When Pt$_{6}$RhMg$_{4}$As$_{6}$ [#229] is calculated with DFT-r2SCAN, the conventional cell volume is 563.7 Å³ and the number of atoms in the cell is 34.

When Ni$_{3}$PtGe$_{2}$Si$_{2}$ [#99] is calculated with DFT-PBE, the unit cell volume (Z = 1) is 107.2 Å³ and the volume per atom is 13.40 Å³.

When Zn$_{4}$PdHf [#191] is calculated with DFT-r2SCAN, the unit cell volume is 90.96 Å³ and the number of atoms in the cell is 6.

We ran RPBE on LiNaSb$_{2}$F$_{12}$ [#166] and found that its cell volume V (hexagonal axes, 48 atoms) is 898.9 Å³.

We ran DFT-PBEsol on wurtzite zinc(II) sulfide and found that its unit cell volume is 77.09 Å³, its number of formula units Z is 2 and its volume per atom is 19.27 Å³.

We ran GFN1-xTB (tight binding) on Ti$_{3}$SO$_{5}$ [#157] and found that its cell volume V (9 atoms) is 107.4 Å³.

When fluorite-type iron disilicide is calculated with PET-OMAD-S (machine-learned potential), the unit cell volume (Z = 4) is 152.3 Å³.

When NiFe$_{3}$Lu$_{2}$B$_{4}$C$_{2}$ [#21] is calculated with PET-OMat-S (machine-learned potential), the unit cell volume (Z = 2) is 256.7 Å³.

When NiCoMo$_{2}$Ti$_{8}$ [#139] is calculated with EAM (force field), the unit cell volume (24 atoms) is 386.8 Å³ and the volume per atom is 16.12 Å³.

We ran DFT-PBEsol on Cu9In2Ge [P4/mmm] and found that its cell volume V is 157.6 Å³ and its number of atoms in the cell is 12.

When antiperovskite PbSr$_{3}$O [#221] is calculated with DFT-r2SCAN, the conventional cell volume is 138.4 Å³ and the number of formula units Z is 1.

We ran DFT-PBEsol on Al$_{2}$NiRu [#225] and found that its volume of the conventional unit cell (Z = 4) is 199.2 Å³ and its volume per atom is 12.45 Å³.

We ran RPBE on titanium trisulphide (TiS$_{3}$) [#11] and found that its conventional cell volume is 188.6 Å³ and its number of formula units Z is 2.

When CuRu [#12] is calculated with MACE-MPA-0 (machine-learned potential), the conventional cell volume (8 atoms) is 104.0 Å³.

When α-arsenic(III) telluride is calculated with B3LYP (remark: it relaxed far from the starting structure), the unit cell volume (20 atoms) is 1255 Å³.

When Cr$_{5}$Ti [#12] is calculated with DFT-r2SCAN, the unit cell volume (12 atoms) is 144.1 Å³.

When HgMgSe$_{2}$ [#160] is calculated with DFT (LDA), the unit-cell volume (hexagonal axes, 12 atoms) is 317.0 Å³ and the volume per atom is 26.42 Å³.

When TiPtS4 [I41md] is calculated with DFT-r2SCAN, the unit cell volume (Z = 4) is 457.6 Å³ and the volume per atom is 19.07 Å³.

We ran DFT-r2SCAN on MnPt$_{2}$Ge [#63] and found that its volume of the conventional unit cell (Z = 4) is 250.4 Å³ and its volume per atom is 15.65 Å³.

We ran DFT-r2SCAN on Pb$_{8}$NbSe [#156] and found that its volume of the conventional unit cell is 572.8 Å³ and its number of atoms in the cell is 20.

We ran rigid-ion Morse (force field) on Li$_{8}$SiGeO$_{8}$ [#38] and found that its cell volume V is 342.7 Å³ and its number of atoms in the cell is 36.

When MoLi$_{2}$Na$_{2}$O$_{4}$ [#12] is calculated with DFT-PBEsol, the unit-cell volume (Z = 2) is 205.4 Å³.

We ran WC on LiMgPtSn [F-43m] and found that its unit-cell volume is 266.1 Å³ and its number of formula units Z is 4.

We ran PET-OMat-S (machine-learned potential) on strontium pyroantimonate (Sr$_{2}$Sb$_{2}$O$_{7}$) [#12] and found that its unit cell volume (Z = 2) is 408.7 Å³ and its volume per atom is 18.58 Å³.

When half-Heusler BiRhHf is calculated with DFT-PBEsol, the volume of the conventional unit cell is 255.1 Å³ and the number of atoms in the cell is 12.

When alpha-manganese monoarsenide is calculated with DFT-r2SCAN, the unit cell volume (Z = 2) is 69.44 Å³ and the volume per atom is 17.36 Å³.

We ran PET-OMat-S (machine-learned potential) on Sn$_{3}$Ge$_{8}$C [#6] and found that its unit cell volume is 293.5 Å³ and its number of atoms in the cell is 12.

When Li4Sc3InTe8 [C2/m] is calculated with DFT-HSE06, the volume of the conventional unit cell is 825.0 Å³, the number of atoms in the cell is 32 and the volume per atom is 25.78 Å³.

When CuAgSiS$_{3}$ [#9] is calculated with DFT-HSE06, the cell volume V is 471.4 Å³ and the number of atoms in the cell is 24.

We ran r2SCAN+rVV10 on PaIn$_{2}$SrI$_{8}$ [#10] and found that its unit cell volume is 551.5 Å³ and its number of formula units Z is 1.

We ran PET-OMAD-S (machine-learned potential) on Ag2Al [P4/nmm] and found that its volume of the conventional unit cell (Z = 2) is 98.09 Å³.

When Pd8Se [I4/mmm] is calculated with DFT-r2SCAN, the cell volume (18 atoms) is 272.9 Å³.